First-principles data

## simple cubic BaBiO₃
HSE12 results
cell volume: 82.12 Å³
number of formula units Z: 1

## orthorhombic MgSiN₂ in Pna2₁
BLYP results
cell volume: 179.2 Å³
number of atoms in the cell: 16
volume per atom: 11.20 Å³

## Fe₂Pt₅Zn in I4/mmm
PBEsol results
cell volume: 223.8 Å³
number of atoms in the cell: 16

## In₁₆GeTe₇S₁₆ in Cmm2
HSEsol results
cell volume: 2461 Å³
number of formula units Z: 2

## Rh in P6₃/mmc
PBEsol results
cell volume (4 atoms): 54.64 Å³

## W₄GaC₂As in P6̄m2
optB88-vdW results
cell volume: 109.3 Å³
number of formula units Z: 1
volume per atom: 13.66 Å³

## Al₂PN in P4̄m2
PBE results
cell volume: 61.06 Å³
number of formula units Z: 1

## BaRhO₆I in P312
r2SCAN+D3(BJ) results
cell volume (9 atoms): 136.4 Å³

## Ta₂Ir₂AlSb in I4̄2d
PBEsol results
cell volume: 449.6 Å³
number of atoms in the cell: 24

## HfZrP2S2 in Imm2
PET-MAD-S 1.6 (machine-learned potential) results
cell volume (12 atoms): 216.3 Å³

## Li₂V₂Os₂SnPb in P4̄m2
r²SCAN results
cell volume: 121.2 Å³
number of atoms in the cell: 8

## TiAg₂Al in P4/mmm
HSE06 results
cell volume: 67.24 Å³
number of formula units Z: 1

## MgCdZn₂O₄ in Pmm2
HSE06 results
cell volume: 103.6 Å³
number of formula units Z: 1

## Nb₂C in P3̄m1
PBEsol results
cell volume: 41.26 Å³
number of atoms in the cell: 3

## cubic antiperovskite Ca₃SnO
MACE-MPA-0 (machine-learned potential) results
cell volume (5 atoms): 115.5 Å³
volume per atom: 23.09 Å³

## BaAlSnH in P3m1
PBEsol results
cell volume (Z = 1): 93.48 Å³
volume per atom: 23.37 Å³